First-principles data

r2SCAN run on Ni2Pd4Cu in P1 finished: distance to the convex hull = 50 meV/atom, energy of cohesion = 4.23 eV per atom, density of states at the Fermi energy = 0.70 per eV per atom, Sommerfeld constant without mass enhancement = 11.55 mJ/(mol K²), D_calc = 10.71 g/cc
r2SCAN run on La2Ga3Ge4 in #64 finished: distance to the convex hull = 86 meV/atom, energy of cohesion = 4.04 eV per atom, density of states at the Fermi energy = 0.25 per eV per atom, Sommerfeld constant without mass enhancement = 5.31 mJ/(mol K²), D_calc = 6.76 g/cc
r²SCAN, harmonic run on K6MgCl8 in #225 finished: upper bound over lower bound of the lowest forbidden phonon frequency range (DFT-r2SCAN, 1 if there is none) = 1.14, vibrational zero-point energy at the r²SCAN level = 24.7 meV/atom, S_vib(298 K, r2SCAN) = 580 J/(mol K)
r²SCAN+rVV10 run on SbAsTe3 in #12 finished: heat capacity C_v at 50 K = 69.0 J/(mol K), heat capacity C_v at 100 K = 104.0 J/(mol K), heat capacity C_v at 200 K = 119.0 J/(mol K), heat capacity C_v at 298 K = 122.0 J/(mol K), heat capacity C_v at 600 K = 124.0 J/(mol K), heat capacity C_v at 1000 K = 124.5 J/(mol K)
r2SCAN run on Ca3Pt2 in P-3m1 finished: distance to the convex hull = 41 meV/atom, energy of cohesion = 4.39 eV per atom, density of states at the Fermi energy = 0.36 per eV per atom, Sommerfeld constant without mass enhancement = 4.30 mJ/(mol K²), D_calc = 6.78 g/cc, formation energy per atom including spin-orbit coupling = -0.823 eV per atom
r2SCAN run on ScAg6Zn5 in Cmmm finished: distance to the convex hull = 70 meV/atom, energy of cohesion = 2.45 eV per atom, density of states at the Fermi energy = 0.31 per eV per atom, Sommerfeld constant without mass enhancement = 8.8 mJ/(mol K²), D_calc = 8.70 g/cc
PBEsol+DMFT run on TaNbPd2 in P4/mmm finished: γ = 7.392 mJ/(mol K²)
r2SCAN run on Hf4NbN5 in I4/m finished: distance to the convex hull = 47 meV/atom, energy of cohesion = 7.34 eV per atom, density of states at the Fermi energy = 0.22 per eV per atom, Sommerfeld constant without mass enhancement = 5.3 mJ/(mol K²), D_calc = 12.72 g/cc, formation energy per atom including spin-orbit coupling = -1.750 eV per atom
r2SCAN run on La2Ni3Si2 in #12 finished: distance to the convex hull = 104 meV/atom, energy of cohesion = 5.06 eV per atom, density of states at the Fermi energy = 0.65 per eV per atom, Sommerfeld constant without mass enhancement = 10.64 mJ/(mol K²), D_calc = 6.78 g/cc
r2SCAN run on Ti4SiN2 in Cmcm finished: distance to the convex hull = 49 meV/atom, energy of cohesion = 6.14 eV per atom, density of states at the Fermi energy = 0.51 per eV per atom, Sommerfeld constant without mass enhancement = 8.40 mJ/(mol K²), D_calc = 4.86 g/cc
r2SCAN run on Mn2Rh3Ge in #65 finished: distance to the convex hull = 21 meV/atom, energy of cohesion = 5.00 eV per atom, density of states at the Fermi energy = 0.22 per eV per atom, Sommerfeld constant without mass enhancement = 3.18 mJ/(mol K²), D_calc = 9.77 g/cc
r2SCAN run on MgY2Ag in Fm-3m finished: minimum optical phonon frequency ω_min at the Γ point (imaginary modes negative) = 70.66 1/cm, directionally averaged linear coefficient of thermal expansion (CTE) at 300 K = 14.31 10⁻⁶/K, Grüneisen parameter at 300 K = 1.475, molar heat capacity at constant pressure and 300 K = 100.64 J/(mol K), S(298.15 K) = 174.28 J/(mol K)
r2SCAN run on BaMgAgAu in #160 finished: distance to the convex hull = 28 meV/atom, energy of cohesion = 3.00 eV per atom, density of states at the Fermi energy = 0.53 per eV per atom, Sommerfeld constant without mass enhancement = 4.96 mJ/(mol K²), D_calc = 6.99 g/cc, formation energy per atom including spin-orbit coupling = -0.492 eV per atom
PBEsol+DMFT run on Hf2ZrNi4P4 in #121 finished: γ = 6.51 mJ/(mol K²)
PBEsol run on Ga2Al2As3Bi in #35 finished: minimum optical phonon frequency ω_min at the Γ point (imaginary modes negative) = 52.37 1/cm, directionally averaged linear coefficient of thermal expansion (CTE) at 300 K = 4.608 10⁻⁶/K, Grüneisen parameter at 300 K = 0.552, molar heat capacity at constant pressure and 300 K = 184.40 J/(mol K), S(298.15 K) = 271.52 J/(mol K)
r2SCAN run on Ca4AgAu5 in P4/mmm finished: distance to the convex hull = 55 meV/atom, energy of cohesion = 3.53 eV per atom, density of states at the Fermi energy = 0.46 per eV per atom, Sommerfeld constant without mass enhancement = 10.9 mJ/(mol K²), D_calc = 9.36 g/cc, formation energy per atom including spin-orbit coupling = -0.692 eV per atom